Computed values

Compound; Space group; Theory; Remark; Result
Pd4GeSi; P4/mmm, No. 123; r2SCAN; -; "volume of the conventional unit cell 95.54 Å³; number of formula units Z 1; volume per atom 15.92 Å³"
Zn2Ca; Fd-3m, No. 227; HSE12s; -; "volume of the conventional unit cell 506.9 Å³; number of atoms in the cell 24"
Hf8C2N3; C2/m, No. 12; r2SCAN; -; "volume of the conventional unit cell 378.7 Å³; number of atoms in the cell 26"
rock-salt FeO; -; vdW-DF3-opt2; -; "volume of the conventional unit cell 76.48 Å³; number of atoms in the cell 8"
ReTa5La3Rb3O21; P1, No. 1; r²SCANh; -; volume of the conventional unit cell (66 atoms) 1003 Å³
Ag3VO4; C2/c; PBE+U; -; "volume of the conventional unit cell 492.8 Å³; number of formula units Z 4"
RhW; P4/mmm, No. 123; PET-OMAD-S (machine-learned potential); -; "volume of the conventional unit cell 28.88 Å³; number of atoms in the cell 2"
LaScIn2O6; P-6m2, No. 187; PBE; -; "volume of the conventional unit cell 153.1 Å³; number of atoms in the cell 10"
Rh3YC; Pm-3m, No. 221; LDA; -; "volume of the conventional unit cell 69.02 Å³; number of atoms in the cell 5; volume per atom 13.80 Å³"
WTi2Ta3N6; P3, No. 143; LDA; -; volume of the conventional unit cell (Z = 1) 127.5 Å³
Pd4Sr2As3Sb; P-4m2, No. 115; r²SCAN+SOC; -; "volume of the conventional unit cell 208.2 Å³; number of formula units Z 1"
AlCuCo2; C2/c, No. 15; MACE-MPA-0 (machine-learned potential); -; "volume of the conventional unit cell (16 atoms) 186.4 Å³; volume per atom 11.65 Å³"
CuZnIn2; P63/mmc; r2SCAN; -; "volume of the conventional unit cell 158.2 Å³; number of formula units Z 2"
Cu4InMg; F-43m, No. 216; r²SCAN+SOC; -; volume of the conventional unit cell (Z = 4) 340.5 Å³
SnTi4C2Se; P-6m2, No. 187; r2SCAN; -; "volume of the conventional unit cell 113.8 Å³; number of formula units Z 1; volume per atom 14.22 Å³"
Cs2Rb2MoO5; C2; r2SCAN; -; "volume of the conventional unit cell 435.8 Å³; number of atoms in the cell 20"
Fe2BC; Amm2, No. 38; PBEsol; -; volume of the conventional unit cell (8 atoms) 60.10 Å³
In2Se; C2/m, No. 12; PBEsol; -; volume of the conventional unit cell (12 atoms) 314.5 Å³
thiogallate-type Al2CdS4; -; LDA; -; volume of the conventional unit cell (14 atoms) 297.8 Å³
ZnS; P63mc, No. 186; HSE06; -; volume of the conventional unit cell (Z = 16) 638.8 Å³
MgHgZn2S4; Cm; r²SCANh+SOC; -; "volume of the conventional unit cell 347.5 Å³; number of formula units Z 2"
In9ZrHf2; Fmmm, No. 69; PBEsol; -; "volume of the conventional unit cell 1038 Å³; number of atoms in the cell 48"
Ag2Cu3Ni; P-3m1, No. 164; r²SCAN+rVV10; -; "volume of the conventional unit cell 78.93 Å³; number of atoms in the cell 6"
Co2MoTi3; Fmm2, No. 42; EAM (force field); doubtful: it relaxed to a cell whose proportions differ from the given one's by over 8%; volume of the conventional unit cell (Z = 4) 364.5 Å³
PtNbSe4; Cm, No. 8; r²SCAN+rVV10; -; "volume of the conventional unit cell (Z = 2) 268.4 Å³; volume per atom 22.37 Å³"
BaSrO2; R-3m; r²SCAN+rVV10; -; "volume of the conventional unit cell (hexagonal axes) 227.0 Å³; number of formula units Z 3"
ZnTe; R-3m; HSE06+D3; -; volume of the conventional unit cell (hexagonal axes, Z = 6) 339.7 Å³
Sc6Mg2CO; Fm-3m, No. 225; HSE06; -; "volume of the conventional unit cell 751.8 Å³; number of formula units Z 4"
InY2; P63/mmc, No. 194; r2SCAN; -; volume of the conventional unit cell (Z = 2) 170.6 Å³
LiAsTe2; Cc, No. 9; r2SCAN; -; "volume of the conventional unit cell (Z = 4) 446.2 Å³; volume per atom 27.89 Å³"
MoSr3N4; C2/c, No. 15; r2SCAN; -; "volume of the conventional unit cell (Z = 12) 1804 Å³; volume per atom 18.79 Å³"
Sr2GeS3; C2/c; MACE-MPA-0 (machine-learned potential); -; "volume of the conventional unit cell 622.9 Å³; number of formula units Z 4"